Simulation summary

C40 CrSi2 | vdW-DF2 | E_f: 0.11 eV per atom [measured: formation enthalpy -100.5 kJ/mol (hexagonal, 298 K)]
MgMoO3 (Pnma, #62) | r²SCAN+U | max. AM spin splitting: 0.08 eV | average altermagnetic spin splitting: 0.011 eV | stabilization energy of the best altermagnetic state over the best non-altermagnetic state: 4.7 meV per magnetic atom